Zn-Ga-Al compound Zn2GaAl2 in #139 by PBEsol => volume of the unit cell 174.0 Å³, number of formula units Z 2
Ti-W-Ta compound TiWTa2 in #15 by PBE => volume of the unit cell (16 atoms) 277.3 Å³, volume per atom 17.33 Å³
Sn7S6Se in R-3 by PBEsol => volume of the unit cell (hexagonal axes) 1009 Å³, number of formula units Z 3
Sr2TeF2 in I4/mmm by r2SCAN => volume of the unit cell 228.2 Å³, number of formula units Z 2